Simulation summary

[MACE-MPA-0 (machine-learned potential)] NiV₂In₃Se₆ (P6̄2m): volume of the unit cell = 272.3 Å³, number of atoms in the cell = 12, volume per atom = 22.69 Å³
[PET-OMAD-S+D3(BJ) (machine-learned potential)] delafossite CuAlO2 (R-3m): volume of the unit cell (hexagonal axes, 12 atoms) = 116.5 Å³, volume per atom = 9.711 Å³
[DFT-LDA] Bi₂SeTe₂ (C2/m): volume of the unit cell (Z = 4) = 608.4 Å³, volume per atom = 30.42 Å³
[DFT-LDA] Na6ZnGa2 (R-3m): volume of the unit cell (hexagonal axes) = 652.2 Å³, number of formula units Z = 3
[HSE06 hybrid DFT] Co6Mn5Fe (C2/m) (remark: doubtful: it relaxed to a cell whose proportions differ from the given one's by over 8%): volume of the unit cell = 327.9 Å³, number of atoms in the cell = 24
[non-SCC DFTB (tight binding)] SiO₂ (Pna2₁): volume of the unit cell = 167.2 Å³, number of atoms in the cell = 12
[r²SCAN+U] CsCu3Co4Mn2O12 (P-1): volume of the unit cell = 267.3 Å³, number of atoms in the cell = 22
[optB88-vdW] body-centered cubic K: volume of the unit cell = 123.8 Å³, number of atoms in the cell = 2